full matrix elements in PBEsol, on HSE06's bands predicts that tetragonal silver iodide [#129] (carriers: both) has an electron mobility calculated with full electron–phonon matrix elements of 130 cm² V⁻¹ s⁻¹ and a hole mobility calculated with full matrix elements of 46 cm² V⁻¹ s⁻¹.
r²SCAN with HSE06 band edges predicts that a missing As atom (v_As) in Zn2Ge2AsP3 [#5] (growth conditions most conducive to defect formation) (remark: further charges may be stable) has a midgap formation energy of 1.50 eV.
DFT-PBEsol predicts that Pb2MgSSe2 [#44] has a lowest q = 0 optical phonon frequency ν_opt (minus sign if imaginary) of 39.98 cm-1.
DFT-r2SCAN gives LaPd7As2 [#139] an ε1 at 633 nm of 7.5 and an ε″(633 nm) of 16.
DFT-PBEsol gives HgAsP [#160] an electronic density of states near the Fermi level (within about 0.4 eV) of 0.091 states/eV per atom.
r²SCAN+D4 predicts that Y4ZrN3Cl4 [#166] has a net magnetization of 0.00 μB per atom.
DFT-r2SCAN predicts that AcRhSbO [#129] has a spin polarization of the current of 26 %.
rVV10 gives vanadium ditelluride [#164] a lowest q = 0 optical phonon frequency ν_opt (minus sign if imaginary) of 97.76 cm-1.
r²SCAN+rVV10 and r²SCAN gives Ca4TeSe3 [P2/c] a hole Fröhlich parameter αh of 1.53, a binding energy of the hole polaron of 48 meV, a polaronic hole mass of 0.69 mₑ and an averaged LO-phonon energy ELO of 31 meV.
DFT-r2SCAN predicts that Hf4Rh7Ge6 [#229] has a shortest Rh–Ge distance of 2.53 angstrom and a shortest Hf–Rh distance of 2.87 angstrom.
r²SCAN shifted to the HSE06 gap gives BaZrSiO5 [C2/c] a refractive index at 589 nm nearly normal to the bc plane of 1.81, a refractive index n along [010] at λ = 589 nm of 1.86 and a n at 589 nm along the indicatrix axis 7° from the crystallographic c axis of 1.90.
r²SCAN with HSE06 band edges gives substitutional Ta on the Hf site (Ta_Hf) in RbHfF5 [#64] a no-phonon line energy for hole trapping by the defect in charge state 0 of 6.37 eV, a relaxation energy for hole capture in charge state 0 of 1.71 eV, an average phonon energy ⟨ħω⟩ for hole trapping at a defect of charge 0 of 57 meV, a Huang–Rhys factor S (lower bound, hole capture, q = 0) of 29.8, a classical nonradiative hole-trapping barrier (defect charge 0 before capture) of 3.17 eV and a photoluminescence peak energy for radiative recombination of a valence-band hole with the defect in charge state 0 of 4.66 eV.
DFT-r2SCAN predicts that Zn2Al [#139] has a theoretical density of 5.85 g/cm^3, an energy above the convex hull of competing phases of 26 meV atom⁻¹, a cohesive energy of the solid of 2.15 eV per atom and a density of states at the Fermi energy of 0.27 per eV per atom.
DFT-r2SCAN predicts that NdNi2Si2(001) surface [#139] (Nd-terminated, with Si beneath and, on the other side, Si-terminated, with 2 Ni beneath) has a surface energy averaged over both terminations of 1.68 J m⁻² and a mean tensile surface stress averaged over in-plane directions of 0.7 N/m.
DFT-PBEsol predicts that Cd3BeSeTe3 [#25] has a lowest q = 0 optical phonon frequency ν_opt (minus sign if imaginary) of 36.04 cm-1.
DFT-r2SCAN gives AgRuF7 [#14] an electric field gradient (EFG) Vzz at silver nuclei of -15.1 ×10²¹ V/m², an Ag quadrupolar asymmetry parameter ηQ of 0.17, an electric field gradient (EFG) Vzz at ruthenium nuclei of -3.82 ×10²¹ V/m², a Ru quadrupolar asymmetry parameter ηQ of 0.24, an absolute value of eQV_zz/h at the ruthenium nucleus of 42.5 MHz and a highest-frequency Ru NQR line of 12.6 MHz.